Simulation summary

## NaLiV3O7 (Fmmm)
PBE+U results
magnetic moment: 0.00 μB/formula unit

## V2TaNbO8 (Immm)
SCAN+rVV10 results
remark: another spin order may be lower
magnetic moment: 4.00 μB/formula unit

## Cr₂CuScSe₆ (R3, rhombohedral)
DFT-PBEsol results
remark: another spin order may be lower
magnetic moment: 4.56 μB/formula unit

## La₂MnNZn (P4/mmm, tetragonal)
PBEsol+SOC results
magnetic moment: 0.00 μB/formula unit

## AgBi₄Rh₇Se₁₁Sn (R3, rhombohedral)
r²SCAN+rVV10 results
magnetic moment: 0.00 μB/formula unit

## CrNa₂O₃ (Fddd, orthorhombic)
DFT (r2SCAN) results
magnetic moment: 0.00 μB/formula unit

## Ag₃Co₅ (Cmmm, orthorhombic)
N12 results
remark: another spin order may be lower
magnetic moment: 8.07 μB/formula unit

## Mg₃MnTe₄ (P-4m2, tetragonal)
DFT (LDA) results
magnetic moment: 0.00 μB/formula unit

## alpha-NaO₂V
DFT-PBE results
magnetic moment: 0.00 μB/formula unit

## Fe6Ga2BC (R-3m)
DFT (r2SCAN) results
magnetic moment: 0.00 μB/formula unit

## CsIrP (P4/nmm)
vdW-DF3-opt2 results
magnetic moment: 0.00 μB/formula unit

## MnPd₂Sc (P4/mmm, tetragonal)
PBEsol+SOC results
remark: other calculations of this phase find no net moment
magnetic moment: 3.84 μB/formula unit

## LaWN3 (R3c)
r²SCANh results
magnetic moment: 0.00 μB/formula unit

## BaNiO₆SrV (F-43m, cubic)
AM05 results
remark: another spin order may be lower
magnetic moment: 0.9 μB/formula unit

## Sc2CrAgC (P4/mmm)
DFT (r2SCAN) results
magnetic moment: 2.47 μB/formula unit

## Y5PdTe4 (R-3m)
DFT (r2SCAN) results
magnetic moment: 0.00 μB/formula unit

## AgCaFeLaO₆ (P1, triclinic)
r²SCAN+U results
magnetic moment: 0.00 μB/formula unit

## Al₂Be₂O₇Sr₂ (R-3m, rhombohedral)
r²SCAN+rVV10 results
magnetic moment: 0.00 μB/formula unit

## Bi₂Hf₃N₂ (R-3m, rhombohedral)
DFT (r2SCAN) results
magnetic moment: 0.00 μB/formula unit

## Ag₂CoF₆ (P4₂/mnm, tetragonal)
r²SCAN+U results
magnetic moment: 3.00 μB/formula unit

## FeHfTa (I4mm, tetragonal)
DFT (r2SCAN) results
magnetic moment: 0.85 μB/formula unit

## BaMn2Sb2 (I4/mmm)
DFT-PBEsol results
remark: not the ground state
magnetic moment: 7.07 μB/formula unit

## Sr2IrO4 (I4/mmm)
DFT (r2SCAN) results
remark: the magnetic order is undecided
magnetic moment: 0.9 μB/formula unit

## Fe₂O₄Pb spinel
DFT (r2SCAN) results
remark: not the ground state
magnetic moment: 9.85 μB/formula unit

## AgAlS₆Si₂ (P4₂/m, tetragonal)
DFT-PBE results
magnetic moment: 0.00 μB/formula unit

## Br₂CuF₂K₂ (C2/m, monoclinic)
PBEsol+U results
remark: another spin order may be lower
magnetic moment: 1.00 μB/formula unit

## Co₂W (Fd-3m, cubic)
hybrid DFT (HSE06) results
remark: another spin order may be lower
magnetic moment: 4.40 μB/formula unit

## Ac₂CoSi (P-6m2, hexagonal)
r²SCAN+rVV10 results
remark: the magnetic order is undecided
magnetic moment: 0.00 μB/formula unit

## NaSr4B3N6 (Im-3m)
DFT (r2SCAN) results
magnetic moment: 0.00 μB/formula unit

## EuZn2Sn2 (P4/nmm)
DFT-PBEsol results
remark: other calculations of this phase find no net moment
magnetic moment: 6.94 μB/formula unit

## Cl₂MnO₂Sn₂ (C2/m, monoclinic)
HSEsol results
remark: not the ground state
magnetic moment: 5.00 μB/formula unit

## K4Mn2Pt7 (C2/m)
DFT-PBE results
magnetic moment: 0.00 μB/formula unit